First-principles data

Formula	Symmetry	Method	Unit cell volume (Z = 2) [Å³]
TiS3	P21/m	r2SCAN+rVV10	148.6